Simulation summary

orthorhombic Fe₃Co intermetallic in Imma was studied in DFT-r2SCAN, where its Drude plasma frequency equals 6.13 eV, its Fermi-surface rms average of vF equals 7.15 ×10⁵ m/s, its interconnect figure of merit ρλ equals 11.0 ×10⁻¹⁶ Ω m², its minimum plasma frequency equals 6.06 eV, its plasma frequency along the direction where it is highest equals 6.24 eV and its electrical resistivity times electron mean free path (ρ·λ) for transport along the best axis equals 9.83 ×10⁻¹⁶ Ω m².
tetragonal YMg₂In intermetallic in P4/mmm was studied in DFT-r2SCAN, where its Drude plasma frequency equals 4.89 eV, its Fermi-surface rms average of vF equals 6.70 ×10⁵ m/s, its interconnect figure of merit ρλ equals 14.7 ×10⁻¹⁶ Ω m², its minimum plasma frequency equals 4.47 eV, its plasma frequency along the direction where it is highest equals 5.08 eV and its electrical resistivity times electron mean free path (ρ·λ) for transport along the best axis equals 13.5 ×10⁻¹⁶ Ω m².
tetragonal Au₂TaAl intermetallic in P4mm was studied in DFT-r2SCAN, where its Drude plasma frequency equals 5.35 eV, its Fermi-surface rms average of vF equals 8.64 ×10⁵ m/s, its interconnect figure of merit ρλ equals 15.4 ×10⁻¹⁶ Ω m², its minimum plasma frequency equals 4.28 eV, its plasma frequency along the direction where it is highest equals 5.81 eV and its electrical resistivity times electron mean free path (ρ·λ) for transport along the best axis equals 13.3 ×10⁻¹⁶ Ω m².
orthorhombic SrCaPd₂Al₄ intermetallic in Amm2 was studied in DFT-r2SCAN, where its Drude plasma frequency equals 4.56 eV, its Fermi-surface rms average of vF equals 6.31 ×10⁵ m/s, its interconnect figure of merit ρλ equals 16.0 ×10⁻¹⁶ Ω m², its minimum plasma frequency equals 3.80 eV, its plasma frequency along the direction where it is highest equals 4.98 eV and its electrical resistivity times electron mean free path (ρ·λ) for transport along the best axis equals 14.1 ×10⁻¹⁶ Ω m².
Within DFT-r2SCAN, monoclinic RhCu₂ intermetallic in Cm is found to have a Drude plasma frequency of 4.51 eV, a Fermi-surface rms average of vF of 4.41 ×10⁵ m/s, an interconnect figure of merit ρλ of 11.8 ×10⁻¹⁶ Ω m², a minimum plasma frequency of 2.41 eV, a plasma frequency along the direction where it is highest of 5.77 eV and an electrical resistivity times electron mean free path (ρ·λ) for transport along the best axis of 7.32 ×10⁻¹⁶ Ω m².
Within DFT-r2SCAN, orthorhombic Zr₂Co₃Cu₄ intermetallic in Fmmm is found to have a Drude plasma frequency of 3.36 eV, a Fermi-surface rms average of vF of 3.18 ×10⁵ m/s, an interconnect figure of merit ρλ of 15.2 ×10⁻¹⁶ Ω m², a minimum plasma frequency of 3.14 eV, a plasma frequency along the direction where it is highest of 3.55 eV and an electrical resistivity times electron mean free path (ρ·λ) for transport along the best axis of 14.1 ×10⁻¹⁶ Ω m².
FeNiPd14 in Amm2 was studied in DFT-r2SCAN, where its Drude plasma frequency equals 4.59 eV, its Fermi-surface rms average of vF equals 3.46 ×10⁵ m/s, its interconnect figure of merit ρλ equals 10.7 ×10⁻¹⁶ Ω m², its minimum plasma frequency equals 3.76 eV, its plasma frequency along the direction where it is highest equals 5.26 eV and its electrical resistivity times electron mean free path (ρ·λ) for transport along the best axis equals 8.24 ×10⁻¹⁶ Ω m².
Within DFT-r2SCAN, tetragonal Ti₅CrGa₂ intermetallic in P4̄m2 is found to have a Drude plasma frequency of 1.80 eV, a Fermi-surface rms average of vF of 1.48 ×10⁵ m/s, an interconnect figure of merit ρλ of 25.1 ×10⁻¹⁶ Ω m², a minimum plasma frequency of 1.59 eV, a plasma frequency along the direction where it is highest of 1.90 eV and an electrical resistivity times electron mean free path (ρ·λ) for transport along the best axis of 24.1 ×10⁻¹⁶ Ω m².
Within DFT-r2SCAN, orthorhombic CaAuSn₂ intermetallic in Cmcm is found to have a Drude plasma frequency of 4.60 eV, a Fermi-surface rms average of vF of 8.48 ×10⁵ m/s, an interconnect figure of merit ρλ of 20.8 ×10⁻¹⁶ Ω m², a minimum plasma frequency of 3.83 eV, a plasma frequency along the direction where it is highest of 5.19 eV and an electrical resistivity times electron mean free path (ρ·λ) for transport along the best axis of 16.5 ×10⁻¹⁶ Ω m².
tetragonal Ba₂Rh₃InSn₄ intermetallic in P4̄m2 was studied in DFT-r2SCAN, where its Drude plasma frequency equals 3.72 eV, its Fermi-surface rms average of vF equals 4.34 ×10⁵ m/s, its interconnect figure of merit ρλ equals 16.6 ×10⁻¹⁶ Ω m², its minimum plasma frequency equals 2.31 eV, its plasma frequency along the direction where it is highest equals 4.25 eV and its electrical resistivity times electron mean free path (ρ·λ) for transport along the best axis equals 12.9 ×10⁻¹⁶ Ω m².
Within r²SCAN+rVV10, trigonal yttrium scandium telluride YScTe₂ in P3̄m1 is found to have a Drude plasma frequency of 3.20 eV, a Fermi-surface rms average of vF of 4.06 ×10⁵ m/s, an interconnect figure of merit ρλ of 20.8 ×10⁻¹⁶ Ω m², a minimum plasma frequency of 2.90 eV, a plasma frequency along the direction where it is highest of 3.74 eV and an electrical resistivity times electron mean free path (ρ·λ) for transport along the best axis of 15.6 ×10⁻¹⁶ Ω m².
orthorhombic Fe₃Ru intermetallic in Pmmn was studied in DFT-r2SCAN, where its Drude plasma frequency equals 2.62 eV, its Fermi-surface rms average of vF equals 1.80 ×10⁵ m/s, its interconnect figure of merit ρλ equals 14.7 ×10⁻¹⁶ Ω m², its minimum plasma frequency equals 1.82 eV, its plasma frequency along the direction where it is highest equals 3.08 eV and its electrical resistivity times electron mean free path (ρ·λ) for transport along the best axis equals 11.0 ×10⁻¹⁶ Ω m².
Within DFT-r2SCAN, orthorhombic HfTi₆In₅ intermetallic in Immm is found to have a Drude plasma frequency of 1.62 eV, a Fermi-surface rms average of vF of 1.68 ×10⁵ m/s, an interconnect figure of merit ρλ of 34.6 ×10⁻¹⁶ Ω m², a minimum plasma frequency of 1.49 eV, a plasma frequency along the direction where it is highest of 1.69 eV and an electrical resistivity times electron mean free path (ρ·λ) for transport along the best axis of 31.4 ×10⁻¹⁶ Ω m².
Ba2PdCuSb2 in P-6m2 was studied in r²SCAN+rVV10, where its Drude plasma frequency equals 3.12 eV, its Fermi-surface rms average of vF equals 6.72 ×10⁵ m/s, its interconnect figure of merit ρλ equals 35.6 ×10⁻¹⁶ Ω m², its minimum plasma frequency equals 0.19 eV, its plasma frequency along the direction where it is highest equals 3.82 eV and its electrical resistivity times electron mean free path (ρ·λ) for transport along the best axis equals 23.8 ×10⁻¹⁶ Ω m².
Within DFT-r2SCAN, tetragonal Ti₅Co₄Ni intermetallic in P4/mmm is found to have a Drude plasma frequency of 3.69 eV, a Fermi-surface rms average of vF of 3.18 ×10⁵ m/s, an interconnect figure of merit ρλ of 12.2 ×10⁻¹⁶ Ω m², a minimum plasma frequency of 1.44 eV, a plasma frequency along the direction where it is highest of 4.40 eV and an electrical resistivity times electron mean free path (ρ·λ) for transport along the best axis of 8.72 ×10⁻¹⁶ Ω m².
Within DFT-r2SCAN, V2AlC in R3m is found to have a Drude plasma frequency of 4.15 eV, a Fermi-surface rms average of vF of 3.52 ×10⁵ m/s, an interconnect figure of merit ρλ of 11.5 ×10⁻¹⁶ Ω m², a minimum plasma frequency of 2.16 eV, a plasma frequency along the direction where it is highest of 4.85 eV and an electrical resistivity times electron mean free path (ρ·λ) for transport along the best axis of 8.64 ×10⁻¹⁶ Ω m².
tetragonal CrMnIr₆ intermetallic in P4/mmm was studied in DFT-r2SCAN, where its Drude plasma frequency equals 5.59 eV, its Fermi-surface rms average of vF equals 4.58 ×10⁵ m/s, its interconnect figure of merit ρλ equals 8.17 ×10⁻¹⁶ Ω m², its minimum plasma frequency equals 5.07 eV, its plasma frequency along the direction where it is highest equals 5.82 eV and its electrical resistivity times electron mean free path (ρ·λ) for transport along the best axis equals 7.55 ×10⁻¹⁶ Ω m².
Within r²SCAN+rVV10, La5As4Se in C2/m is found to have a Drude plasma frequency of 2.99 eV, a Fermi-surface rms average of vF of 6.57 ×10⁵ m/s, an interconnect figure of merit ρλ of 36.7 ×10⁻¹⁶ Ω m², a minimum plasma frequency of 2.80 eV, a plasma frequency along the direction where it is highest of 3.13 eV and an electrical resistivity times electron mean free path (ρ·λ) for transport along the best axis of 33.9 ×10⁻¹⁶ Ω m².
Within DFT-r2SCAN, tetragonal Hf₄VFe₅ intermetallic in P4/mmm is found to have a Drude plasma frequency of 3.57 eV, a Fermi-surface rms average of vF of 3.83 ×10⁵ m/s, an interconnect figure of merit ρλ of 16.8 ×10⁻¹⁶ Ω m², a minimum plasma frequency of 2.34 eV, a plasma frequency along the direction where it is highest of 4.04 eV and an electrical resistivity times electron mean free path (ρ·λ) for transport along the best axis of 13.0 ×10⁻¹⁶ Ω m².
Within DFT-r2SCAN, rhombohedral Ca₃La intermetallic in R3̄m is found to have a Drude plasma frequency of 1.71 eV, a Fermi-surface rms average of vF of 2.34 ×10⁵ m/s, an interconnect figure of merit ρλ of 43.5 ×10⁻¹⁶ Ω m², a minimum plasma frequency of 1.64 eV, a plasma frequency along the direction where it is highest of 1.75 eV and an electrical resistivity times electron mean free path (ρ·λ) for transport along the best axis of 42.8 ×10⁻¹⁶ Ω m².
Within DFT-r2SCAN, Sc3Fe7B2 in R-3m is found to have a Drude plasma frequency of 2.68 eV, a Fermi-surface rms average of vF of 3.13 ×10⁵ m/s, an interconnect figure of merit ρλ of 23.7 ×10⁻¹⁶ Ω m², a minimum plasma frequency of 2.29 eV, a plasma frequency along the direction where it is highest of 3.33 eV and an electrical resistivity times electron mean free path (ρ·λ) for transport along the best axis of 17.0 ×10⁻¹⁶ Ω m².
La2AgGa10 in I4/mmm was studied in DFT-r2SCAN, where its Drude plasma frequency equals 4.50 eV, its Fermi-surface rms average of vF equals 7.65 ×10⁵ m/s, its interconnect figure of merit ρλ equals 20.4 ×10⁻¹⁶ Ω m², its minimum plasma frequency equals 1.94 eV, its plasma frequency along the direction where it is highest equals 5.33 eV and its electrical resistivity times electron mean free path (ρ·λ) for transport along the best axis equals 14.7 ×10⁻¹⁶ Ω m².
hexagonal scandium copper silicide ScCuSi in P6₃mc was studied in DFT-r2SCAN, where its Drude plasma frequency equals 1.83 eV, its Fermi-surface rms average of vF equals 4.01 ×10⁵ m/s, its interconnect figure of merit ρλ equals 65.9 ×10⁻¹⁶ Ω m², its minimum plasma frequency equals 1.18 eV, its plasma frequency along the direction where it is highest equals 2.08 eV and its electrical resistivity times electron mean free path (ρ·λ) for transport along the best axis equals 52.5 ×10⁻¹⁶ Ω m².
Within DFT-r2SCAN, hexagonal Mg₂SbN in P6₃/mmc is found to have a Drude plasma frequency of 6.49 eV, a Fermi-surface rms average of vF of 16.9 ×10⁵ m/s, an interconnect figure of merit ρλ of 19.7 ×10⁻¹⁶ Ω m², a minimum plasma frequency of 0.11 eV, a plasma frequency along the direction where it is highest of 7.95 eV and an electrical resistivity times electron mean free path (ρ·λ) for transport along the best axis of 13.2 ×10⁻¹⁶ Ω m².
Y3Al2Ge4 in C2/m was studied in DFT-r2SCAN, where its Drude plasma frequency equals 2.75 eV, its Fermi-surface rms average of vF equals 3.99 ×10⁵ m/s, its interconnect figure of merit ρλ equals 29.0 ×10⁻¹⁶ Ω m², its minimum plasma frequency equals 2.17 eV, its plasma frequency along the direction where it is highest equals 3.07 eV and its electrical resistivity times electron mean free path (ρ·λ) for transport along the best axis equals 23.0 ×10⁻¹⁶ Ω m².
Within DFT-r2SCAN, Mg2IrAl in P63/mmc is found to have a Drude plasma frequency of 5.09 eV, a Fermi-surface rms average of vF of 5.43 ×10⁵ m/s, an interconnect figure of merit ρλ of 11.9 ×10⁻¹⁶ Ω m², a minimum plasma frequency of 4.06 eV, a plasma frequency along the direction where it is highest of 5.53 eV and an electrical resistivity times electron mean free path (ρ·λ) for transport along the best axis of 11.4 ×10⁻¹⁶ Ω m².
Within DFT-r2SCAN, monoclinic Pd₅Cu₅Au₂ intermetallic in C2/m is found to have a Drude plasma frequency of 5.43 eV, a Fermi-surface rms average of vF of 6.83 ×10⁵ m/s, an interconnect figure of merit ρλ of 12.1 ×10⁻¹⁶ Ω m², a minimum plasma frequency of 4.93 eV, a plasma frequency along the direction where it is highest of 5.89 eV and an electrical resistivity times electron mean free path (ρ·λ) for transport along the best axis of 10.4 ×10⁻¹⁶ Ω m².
Within DFT-r2SCAN, monoclinic Ta₂Rh₂Pt intermetallic in C2/m is found to have a Drude plasma frequency of 3.94 eV, a Fermi-surface rms average of vF of 3.72 ×10⁵ m/s, an interconnect figure of merit ρλ of 13.2 ×10⁻¹⁶ Ω m², a minimum plasma frequency of 3.68 eV, a plasma frequency along the direction where it is highest of 4.10 eV and an electrical resistivity times electron mean free path (ρ·λ) for transport along the best axis of 12.1 ×10⁻¹⁶ Ω m².
hexagonal Sc₃Pt₂Zn₃ intermetallic in P6̄2m was studied in DFT-r2SCAN, where its Drude plasma frequency equals 3.68 eV, its Fermi-surface rms average of vF equals 3.94 ×10⁵ m/s, its interconnect figure of merit ρλ equals 16.1 ×10⁻¹⁶ Ω m², its minimum plasma frequency equals 3.09 eV, its plasma frequency along the direction where it is highest equals 4.63 eV and its electrical resistivity times electron mean free path (ρ·λ) for transport along the best axis equals 11.4 ×10⁻¹⁶ Ω m².
Within DFT-r2SCAN, tetragonal SrPt₂InSn intermetallic in P4/nmm is found to have a Drude plasma frequency of 4.85 eV, a Fermi-surface rms average of vF of 6.30 ×10⁵ m/s, an interconnect figure of merit ρλ of 13.7 ×10⁻¹⁶ Ω m², a minimum plasma frequency of 4.01 eV, a plasma frequency along the direction where it is highest of 5.22 eV and an electrical resistivity times electron mean free path (ρ·λ) for transport along the best axis of 11.6 ×10⁻¹⁶ Ω m².
Within DFT-r2SCAN, orthorhombic Ni₄Sn intermetallic in Imma is found to have a Drude plasma frequency of 3.97 eV, a Fermi-surface rms average of vF of 2.86 ×10⁵ m/s, an interconnect figure of merit ρλ of 11.2 ×10⁻¹⁶ Ω m², a minimum plasma frequency of 3.74 eV, a plasma frequency along the direction where it is highest of 4.26 eV and an electrical resistivity times electron mean free path (ρ·λ) for transport along the best axis of 9.19 ×10⁻¹⁶ Ω m².
monoclinic SrRhPdBi₂ intermetallic in P2₁/m was studied in r²SCAN+rVV10, where its Drude plasma frequency equals 4.00 eV, its Fermi-surface rms average of vF equals 5.13 ×10⁵ m/s, its interconnect figure of merit ρλ equals 16.7 ×10⁻¹⁶ Ω m², its minimum plasma frequency equals 2.93 eV, its plasma frequency along the direction where it is highest equals 4.47 eV and its electrical resistivity times electron mean free path (ρ·λ) for transport along the best axis equals 13.4 ×10⁻¹⁶ Ω m².